| crystal | space group | theory | result |
|---|---|---|---|
| NbCo$_{2}$Ni | R-3m | DFT (r2SCAN) | cell volume V (hexagonal axes) 428.0 Å³; number of atoms in the cell 36 |
| CaMg$_{4}$Pd | Pmma | DFT (r2SCAN) | volume of the conventional unit cell 281.8 Å³; number of atoms in the cell 12 |
| Nb3W5 | R3m | DFT (r2SCAN) | unit-cell volume (hexagonal axes, 24 atoms) 396.5 Å³ |
| MgSnPbAs2 | Cm | HSE12s | cell volume V (10 atoms) 255.6 Å³ |
| V$_{12}$Fe$_{5}$B$_{2}$ | Amm2 | DFT (r2SCAN) | cell volume 455.6 Å³; number of formula units Z 2; volume per atom 11.99 Å³ |
| Ga$_{4}$GeSiS$_{4}$ | R3m | r2SCAN+D4 | unit-cell volume (hexagonal axes) 650.4 Å³; number of formula units Z 3 |
| MnCu$_{3}$Te$_{4}$ | P-43m | WC | cell volume (8 atoms) 187.5 Å³; volume per atom 23.43 Å³ |
| Ca$_{2}$PtO$_{4}$ | Pbam | DFT (r2SCAN) | unit cell volume (14 atoms) 175.6 Å³ |